{"formula": "C4H7InO5", "sg": "Cmcm, no. 63", "case": "electron transport", "xc": "HSE06 + SOC", "thermopower at 300 K for a doping level of 1e+18 cm⁻³ [μV K⁻¹]": -465, "thermopower at 300 K for a doping level of 1e+19 cm⁻³ [μV K⁻¹]": -270, "thermopower at 300 K for a doping level of 1e+20 cm⁻³ [μV K⁻¹]": -104, "thermopower at 300 K for a doping level of 1e+21 cm⁻³ [μV K⁻¹]": -24}
{"formula": "Zr2TlC", "sg": "P63/mmc", "case": "holes", "xc": "HSE06 + SOC", "thermopower at 300 K for a doping level of 1e+21 cm⁻³ [μV K⁻¹]": 5}
{"formula": "Ba2AlTe4", "sg": "P21/m, no. 11", "case": "electron transport", "xc": "r²SCAN + SOC", "remark": "The undoped crystal's own electrons and holes change the coefficient by 10 μV/K or more up to 10²¹ per cm³ at 300 K, up to 10²¹ at 600 K and up to 10²¹ at 900 K, and the second set's often at heavier doping and lower temperature too. Those values, of which some even have their sign reversed, hang on the overlap, and on giving electrons and holes the same relaxation time. r2SCAN can close a real gap. HSE06 gives these bands no gap", "thermopower at 300 K for a doping level of 1e+18 cm⁻³ [μV K⁻¹]": -12, "thermopower at 300 K for a doping level of 1e+19 cm⁻³ [μV K⁻¹]": -12, "thermopower at 300 K for a doping level of 1e+20 cm⁻³ [μV K⁻¹]": 12, "thermopower at 300 K for a doping level of 1e+21 cm⁻³ [μV K⁻¹]": 2}
{"formula": "BaYCuTe3", "sg": "Cmcm, no. 63", "case": "mobile holes (h⁺)", "xc": "HSE06 + SOC", "thermopower at 300 K for a doping level of 1e+18 cm⁻³ [μV K⁻¹]": 364, "thermopower at 300 K for a doping level of 1e+19 cm⁻³ [μV K⁻¹]": 184, "thermopower at 300 K for a doping level of 1e+20 cm⁻³ [μV K⁻¹]": 83, "thermopower at 300 K for a doping level of 1e+21 cm⁻³ [μV K⁻¹]": 21}